Crystal, Symmetry, Theory, Result
C16H19BrN2O2, P2_1, r2SCAN+rVV10, per-atom electron population of the occupied C(2p) states 2.8; band center ε_2p − E_VBM of occupied C states -5.41 eV; per-atom electron population of the occupied H(1s) states 0.7; band center ε_1s − E_VBM of occupied H states -5.56 eV; per-atom electron population of the occupied O(2p) states 4.7; band center ε_2p − E_VBM of occupied O states -3.43 eV
AgSc2Ge2, P4/mbm, DFT (r2SCAN), per-atom electron population of the occupied Ge(4p) states 3.2; Ge 4p-band center vs. EF (occupied states) -3.12 eV